Ra2PoSe2 [I4/mmm]; r2SCAN+rVV10; cell volume (Z = 2): 375.7 Å³